Simulation summary

formula	symmetry	system	method	hole mass (harmonic mean over directions) [m_e]
SrCaAg2P2	P-3m1	-	r²SCAN	0.107
S2 Sn1	Fd3̄m, no. 227	external pressure of 1 GPa	LDA	0.821